First-principles data

HSE06 predicts that SrCuBSe3 [P21] has a unit-cell volume of 293.6 Å³ and a number of formula units Z of 2.
rev-vdW-DF2 gives MgCdI4 [P2/m] a unit-cell volume (6 atoms) of 211.7 Å³.
HSE06 predicts that GaInAs2 [R-3m] has a unit-cell volume (hexagonal axes, 12 atoms) of 249.9 Å³ and a volume per atom of 20.82 Å³.
r2SCAN+rVV10 predicts that HfSBr [Pmmn, no. 59] has a unit-cell volume of 141.0 Å³ and a number of formula units Z of 2.
r2SCANh gives α-Li3N a unit-cell volume of 43.16 Å³, a number of atoms in the cell of 4 and a volume per atom of 10.79 Å³.
PBEsol gives Na2SrO2 [P-3m1, no. 164] a unit-cell volume (Z = 1) of 75.18 Å³.
r2SCAN predicts that Li2Ba3NpO6 [C2/m, no. 12] has a unit-cell volume (Z = 2) of 442.8 Å³ and a volume per atom of 18.45 Å³.
PBE+D3(BJ) gives ScSbSeTe2 [R3m, no. 160] a unit-cell volume (hexagonal axes, 15 atoms) of 416.1 Å³.
rVV10 gives CClP [I4mm, no. 107] a unit-cell volume (Z = 2) of 181.3 Å³.
r2SCAN predicts that In2BP3O12 [P63/m, no. 176] has a unit-cell volume (Z = 2) of 454.7 Å³ and a volume per atom of 12.63 Å³.
r2SCAN gives CaLaGaSn [Amm2, no. 38] a unit-cell volume of 235.5 Å³ and a number of atoms in the cell of 8.
r2SCAN predicts that NaHfW3Si8N16 [P-6m2, no. 187] has a unit-cell volume of 333.5 Å³ and a number of atoms in the cell of 29.
r2SCAN+U gives Sc2Ti3IrO12 [P2, no. 3] a unit-cell volume (Z = 2) of 394.6 Å³ and a volume per atom of 10.96 Å³.
r2SCAN predicts that rhombohedral Ca3SiO5 [R3m, no. 160] has a unit-cell volume (hexagonal axes) of 1103 Å³, a number of atoms in the cell of 81 and a volume per atom of 13.62 Å³.
r2SCAN+rVV10 gives Zr3Se2S4 [P3m1, no. 156] a unit-cell volume (9 atoms) of 213.8 Å³.
r2SCAN predicts that Heusler LiAg2Sn has a unit-cell volume (16 atoms) of 289.9 Å³ and a volume per atom of 18.12 Å³.